[r²SCAN] AcRu2In2B (P3): magnetic moment = 0.00 μB per formula unit
[r²SCAN] MgCo2O3 (Cmmm) (remark: other calculations of this phase find no net moment): total spin moment = 4.83 μB/formula unit